First-principles data

Cs3(AsF6)F [P4/mbm] was studied in DFT-HSE06, where its magnitude of the largest As magnetic moment within atomic spheres equals 0.21 μB and its magnitude of the largest F magnetic moment within atomic spheres equals 0.11 μB.

Within DFT-HSE06, Mn2UNpO8 [Cmmm] is found to have a magnitude of the largest Mn magnetic moment within atomic spheres of 4.12 μB, a magnitude of the largest Np magnetic moment within atomic spheres of 1.18 μB and a magnitude of the largest U magnetic moment within atomic spheres of 0.14 μB.

HgInVCl6 [C2] was studied in DFT-HSE06, where its magnitude of the largest V magnetic moment within atomic spheres equals 1.75 μB.

Within DFT-HSE06, EuCrF6 [Fm-3m] is found to have a magnitude of the largest Eu magnetic moment within atomic spheres of 5.85 μB and a magnitude of the largest Cr magnetic moment within atomic spheres of 2.42 μB.